1. Rh$_2$Mn$_2$YLaP$_4$ (space group #21): r²SCAN unit-cell volume 315.5 Å³, number of atoms in the cell 20
2. GeSi5C6 (space group P31m): mBEEF unit-cell volume 125.8 Å³, number of atoms in the cell 12
3. NaLiSn2F6 (space group R3): HISS+SOC (remark: doubtful) unit-cell volume (hexagonal axes) 483.9 Å³, number of formula units Z 3
4. AgCd$_5$Pd$_2$ (space group #65): r2SCAN+SOC unit-cell volume 289.9 Å³, number of atoms in the cell 16, volume per atom 18.12 Å³
5. Bi3InSe3Te3 (space group R3m): PBE+D3(BJ) unit-cell volume (hexagonal axes) 900.5 Å³, number of atoms in the cell 30
6. Al$_3$CuTi (space group #156): optB86b-vdW unit-cell volume (Z = 1) 82.56 Å³
7. LaScSi3 (space group Cmcm): r²SCAN unit-cell volume (Z = 4) 404.8 Å³
8. ZnPtSi$_4$N$_4$ (space group #132): HISS unit-cell volume 580.9 Å³, number of formula units Z 2
9. AcCsSeTe (space group #160): optB88-vdW unit-cell volume (hexagonal axes) 503.2 Å³, number of atoms in the cell 12
10. Hg2Zn3S3Te2 (space group Cm): SevenNet-0 (machine-learned potential) unit-cell volume 526.0 Å³, number of atoms in the cell 20
11. Na$_2$BeCl$_4$ (sodium tetrachloroberyllate) (space group #33): r²SCAN unit-cell volume 659.7 Å³, number of atoms in the cell 28
12. Zr$_2$Si$_3$C$_5$ (space group #44): PET-OMat-S (machine-learned potential) unit-cell volume 233.5 Å³, number of formula units Z 2